First-principles data

r²SCAN gives CsTbS2 in C2/c (remark: 4f moments left out) a net spin moment of 0.0 μB/atom.
PBE gives ScLuTi2O6 in P-3m1 (+1.6% biaxial strain in the (10-10) plane) a net spin moment of 0.1 μB/atom.
r2SCAN+rVV10 gives TiO(C2O4) in Immm a net spin moment of 0.0 μB/atom.
r²SCAN predicts that LiSi6As3 in Cc has a net spin moment of 0.0 μB/atom.
r2SCAN+rVV10 predicts that Li2EuSe2 in P-3m1 has a net spin moment of 1.4 μB/atom.
r²SCAN gives LaMgBeH7 in P1 a net spin moment of 0.0 μB/atom.
r²SCAN predicts that Ba2AcBiO6 in P21/c has a net spin moment of 0.0 μB/atom.
r²SCAN gives Tb3Ga2 in I4/mcm (remark: 4f moments left out) a net spin moment of 0.0 μB/atom.
HSE06 gives PZT 50/50 (Pb2ZrTiO6) in R3m a net spin moment of 0.0 μB/atom.
r2SCAN+rVV10 gives ZrOS in R-3m a net spin moment of 0.0 μB/atom.
r²SCAN gives Fe5Co2P in I4/mmm a net spin moment of 2.2 μB/atom.
r²SCAN gives K2ZnFeO4 in I-4 a net spin moment of 0.0 μB/atom.
PBE+D3 gives AsCl7 in R3m a net spin moment of 0.0 μB/atom.
r2SCAN+D3 gives LuBi2Se4Cl in C2/m a net spin moment of 0.0 μB/atom.
PBEsol gives BaHgPb in P63/mmc a net spin moment of 0.0 μB/atom.
HSE06 gives Rb2CuFeCl6 in I4/mmm a net spin moment of 0.0 μB/atom.